First-principles data

According to r2SCAN with HSE06 band edges, Mg_Si in Mg2SiO4 (space group P-3m1, #164) (at the allowed chemical potentials that minimize its formation energy) (remark: further charges may be stable) has a formation energy in the -1 charge state with the Fermi level at the valence band maximum of 6.07 eV and a formation energy in the -2 charge state with the Fermi level at the valence band maximum of 9.21 eV. At the r2SCAN level, GaSbO3 (space group Cc) shows an inverse volume compressibility of 31.9 GPa. At the r2SCAN level, CsSbO3 (space group R-3, #148) shows a m_e* (∥ ab) of 0.39 mₑ and an electron effective mass along the c axis of 0.68 mₑ. At the r2SCAN level, the (010) surface of CuZr (space group Cm, #8) (terminated by Zr over 2 Cu) shows a WF of 3.8 eV. According to r2SCAN, Tl4CdP4S (space group R3m, #160) (under 1 GPa pressure) has a relative volume change of -1.726 %. At the HSE06+SOC level, n-type carriers in TiLa3P5 (space group P63/mcm, #193) shows a Seebeck coefficient (1e+18 cm⁻³ doping, 900 K) of 19 μV/K, a Seebeck coefficient (1e+19 cm⁻³ doping, 900 K) of 19 μV/K, a Seebeck coefficient (1e+20 cm⁻³ doping, 900 K) of 19 μV/K and a Seebeck coefficient (1e+21 cm⁻³ doping, 900 K) of 26 μV/K. According to HSE06, TaCu2LaRa2O8 (space group P4/mmm, #123) has a largest unsigned sphere-projected magnetic moment among copper sites of 0.68 Bohr magnetons. According to HSE06, the (100) surface of As2Se3 (space group Pnma) (ending in Se over AsSe, from the bulk band edges) has an E_vac − E_VBM of 5.5 eV.